Simulation summary

| crystal | symmetry | case | theory | result |
|---|---|---|---|---|
| NiMn5O12 | #12 | - | r²SCAN+U+rVV10 | magnetic moment on the nickel atom 0.22 Bohr magnetons |
| La3Te2S | #164 | - | r²SCAN+rVV10 | mean energy of the filled tellurium 5p states measured from the Fermi level -3.92 eV; 3p orbital population per S atom (occupied states) 4.5; mean energy of the filled sulfur 3p states measured from the Fermi level -4.74 eV |
| SrTi2O5 | #63 | electrons | r²SCAN with spin–orbit coupling | thermopower S with 1e+18 carriers/cm³ at 300 K -653 uV/K; thermopower S with 1e+19 carriers/cm³ at 300 K -455 uV/K; thermopower S with 1e+20 carriers/cm³ at 300 K -262 uV/K; thermopower S with 1e+21 carriers/cm³ at 300 K -84 uV/K |
| CuGa2Te4 | #111 | - | DFT-r2SCAN | D_calc 5.729 g/cm³; nearest-neighbor distance averaged over all atoms 2.593 Å; cell length a 5.752 Å; unit-cell edge length c 6.249 Å; average distance from the Cu site to its 4 nearest neighbors 2.578 Å |